DFT results

Calculations on a defect pair of Li in an interstitial position and a Ca-for-Hf substitution (Liᵢ–Ca_Hf) in monoclinic hafnium oxide with HSE06 (remark: the host may rearrange around Ca_Hf(0)) yield a binding energy (positive means attraction) for neutral pair from neutral constituents of 4.40 eV.